Computed values

Task: estimate the r2SCANh result for ZrOS (P213).
Answer: high-frequency dielectric constant ε$_∞$ 6.65, lowest optical phonon frequency at Γ 144 cm^-1 and maximum zone-center phonon frequency with LO-TO splitting 636 cm^-1

Q: What does r2SCAN+rVV10 and HSE06 give for Cl1 Cu1 H3 O3 Zn1 (P2$_1$/m)?
A: The high-frequency dielectric constant ε$_∞$ is 3.02, the ionic contribution to the dielectric constant is 3.81, the refraction index is 1.74, the birefringence Δn is 0.042, the electronic zero-frequency reflectivity R(0) is 0.073 and the electronic polarisability is 9.40 Å³ per formula unit.

Task: estimate the DFT-r2SCAN result for Hf1 O6 Pt1 Sr2 (C2/m).
Answer: high-frequency dielectric constant ε$_∞$ 5.11, ionic contribution to the dielectric constant 13.1, refraction index 2.26, birefringence Δn 0.016, electronic zero-frequency reflectivity R(0) 0.149 and electronic polarisability 17.9 Å³ per formula unit

Task: estimate the DFT-r2SCAN result for Ba1 O7 Ti2 Zn2 (Imm2).
Answer: high-frequency dielectric constant ε$_∞$ 4.59, ionic contribution to the dielectric constant 17.8, refraction index 2.14, birefringence Δn 0.207, electronic zero-frequency reflectivity R(0) 0.132 and electronic polarisability 19.7 Å³ per formula unit

Task: estimate the DFT-HSE06 result for O12 P3 Ta1 Zr1 (R3c).
Answer: high-frequency dielectric constant ε$_∞$ 2.83, refraction index 1.68, birefringence Δn 0.028, electronic zero-frequency reflectivity R(0) 0.065 and electronic polarisability 22.8 Å³ per formula unit

Task: estimate the DFT-r2SCAN result for O3 P1 Tl1 (P2$_1$/c).
Answer: high-frequency dielectric constant ε$_∞$ 3.21, ionic contribution to the dielectric constant 11.0, refraction index 1.79, birefringence Δn 0.053, electronic zero-frequency reflectivity R(0) 0.080 and electronic polarisability 8.29 Å³ per formula unit

Task: estimate the r2SCAN and HSE06 result for Ag2 Ca1 F8 Zn1 (P$\bar{1}$).
Answer: high-frequency dielectric constant ε$_∞$ 2.63, ionic contribution to the dielectric constant 4.65, refraction index 1.62, birefringence Δn 0.202, electronic zero-frequency reflectivity R(0) 0.056 and electronic polarisability 14.4 Å³ per formula unit

Q: What does r2SCAN and HSE06 give for Ag2CuAuF6 (P-1)?
A: The high-frequency dielectric constant ε$_∞$ is 3.37, the ionic contribution to the dielectric constant is 4.12, the refraction index is 1.83, the birefringence Δn is 0.135, the electronic zero-frequency reflectivity R(0) is 0.087 and the electronic polarisability is 14.3 Å³ per formula unit.

Q: What does DFT-HSE06 give for Cs2 Mo1 S4 (Pnma)?
A: The high-frequency dielectric constant ε$_∞$ is 3.90, the refraction index is 1.98, the birefringence Δn is 0.044, the electronic zero-frequency reflectivity R(0) is 0.108 and the electronic polarisability is 26.9 Å³ per formula unit.

Q: What does DFT-HSE06 give for Ca3 Co1 Mn1 O6 (C2/c)?
A: The high-frequency dielectric constant ε$_∞$ is 4.30, the refraction index is 2.07, the birefringence Δn is 0.147, the electronic zero-frequency reflectivity R(0) is 0.122 and the electronic polarisability is 15.9 Å³ per formula unit.

Task: estimate the DFT-HSE06 result for CaH2P2O7 (C2/c).
Answer: high-frequency dielectric constant ε$_∞$ 2.35, refraction index 1.53, birefringence Δn 0.079, electronic zero-frequency reflectivity R(0) 0.044 and electronic polarisability 10.6 Å³ per formula unit
In experiments on CaH2P2O7 (phase not stated), the refractive index is 1.578 (at 589 nm, in the basal plane).

Task: estimate the r2SCAN and r2SCAN+rVV10 result for Mo1 S1 Se1 (P$\bar{6}$m2).
Answer: high-frequency dielectric constant ε$_∞$ 12.5, ionic contribution to the dielectric constant 0.21, refraction index 3.53, birefringence Δn 1.415, electronic zero-frequency reflectivity R(0) 0.312 and electronic polarisability 11.0 Å³ per formula unit